Q: What does r2SCAN give for α-AlO(OH) (at 300 K)?
A: The κL along a in a single 100 nm grain is 14 W/(m·K), the b-axis lattice thermal conductivity of a single 100 nm grain is 33 W/(m·K) and the κL ∥ c (within one 100 nm grain) is 13 W/(m·K).

Q: What does r2SCAN+rVV10 give for C10H8N2O4 in C2/c?
A: The heat of formation is -0.23 eV/atom.

Q: What does r2SCAN+rVV10 with HSE06 band edges give for a Mg dopant on a Ga site in ordered Ga0.8Al0.2Sb in R3m, no. 160 (site 3a at 0 0 0.2, in the growth that favours it most)?
A: The formation energy in the 0 charge state with the Fermi level at the valence band maximum is 0.79 eV and the formation energy in the -1 charge state with the Fermi level at the valence band maximum is 0.80 eV.

Q: What does r2SCAN+rVV10 give for Mg4Te3S in P3m1?
A: The volume per atom is 30.4 Å3/atom.

Q: What does r2SCAN+rVV10 give for ordered Ba3As0.5P1.5 in R3, no. 146 (at 300 K)?
A: The κL along a in a single 100 nm grain is 0.79 W/(m·K), the b-axis lattice thermal conductivity of a single 100 nm grain is 0.79 W/(m·K) and the κL ∥ c (within one 100 nm grain) is 0.89 W/(m·K).

Q: What does r2SCAN give for LaCuZn2 in F-43m, no. 216?
A: The N_5d(EF) of La in states/(eV·La atom) is 0.70, the N_4f(EF) of La in states/(eV·La atom) is 0.083, the N_3d(EF) of Cu in states/(eV·Cu atom) is 0.073 and the N_3d(EF) of Zn in states/(eV·Zn atom) is 0.006.

Q: What does r2SCAN with HSE06 band edges give for gold deposited on zinc oxide (0001) (remark: this method failed its lab check)?
A: The electron injection barrier is 0.32 eV and the hole injection barrier is 2.17 eV.
Measurements on Au on ZnO find a Schottky barrier for electrons of 0.65 eV (300 K, n-type; average where reported values spread).

Task: estimate the r2SCAN+rVV10 result for ML tin disulfide on a titanium disulfide electrode.
Answer: unrelaxed work of adhesion 0.232 J m-2, equilibrium interlayer distance deq 3.299 Å, work function Φ of the contact 5.913 eV and vacuum level with the sheet relative to that without it -0.129 eV

Task: estimate the HSE06 result for Rh2NiSe6 in C2/m.
Answer: computed Eg 0.00 eV

Q: What does r2SCAN + SOC give for hole carriers in Cu2MoO4 in Fd-3m, no. 227 (remark: The undoped crystal's own electrons and holes change the coefficient by 10 μV/K or more up to 10¹⁸ per cm³ at 600 K and up to 10²⁰ at 900 K, and the second set's often at heavier doping and lower temperature too. Those values, of which some even have their sign reversed, hang on the gap, and on giving electrons and holes the same relaxation time. r2SCAN usually makes a gap too narrow. HSE06 gives these bands a gap of 1.94 eV)?
A: The thermoelectric power at 600 K and a carrier density of 1e+18 cm⁻³ is 826 μV/K, the thermoelectric power at 600 K and a carrier density of 1e+19 cm⁻³ is 672 μV/K, the thermoelectric power at 600 K and a carrier density of 1e+20 cm⁻³ is 475 μV/K and the thermoelectric power at 600 K and a carrier density of 1e+21 cm⁻³ is 279 μV/K.

Q: What does r2SCAN give for LaScAu2 in P4/mmm, no. 123 (remark: metallic, and in good metals electrons carry most of the heat)?
A: The ratio of bulk modulus to shear modulus is 2.87, the longitudinal elastic wave velocity (vl) is 3.53 km s⁻¹, the speed of sound (transverse waves) is 1.72 km s⁻¹, the mean acoustic wave velocity is 1.94 km s⁻¹, the Debye temperature θD is 204 K and the glass limit of κ_lat is 0.49 W/(m·K).

Q: What does HSE06 give for CaSO3 in P21/c, no. 14?
A: The computed smallest direct band-gap energy Eg,dir is 6.56 eV and the computed band gap including spin-orbit coupling is 6.45 eV.

Q: What does r2SCAN give for the (110) surface of SrCu4Sn2 in I4/mcm (ending in half a plane of Sr over Sn)?
A: The E_vac − EF is 2.57 eV.

Q: What does r2SCAN give for Ca2Ni3GaAs4 in P-4m2?
A: The heat of formation is -0.64 eV/atom.

Q: What does r2SCAN give for Ca2SiS4 in P21/m?
A: The energy above the hull (EAH) is 49 meV/atom, the crystal binding energy relative to isolated atoms is 4.67 eV/atom and the theoretical density is 2.52 g/cm³.

Task: estimate the r2SCAN result for SrMg5Au3 in Cmcm.
Answer: mean Sr Bader volume 22.6 Å3, mean Mg Bader volume 7.7 Å3 and mean Au Bader volume 48.4 Å3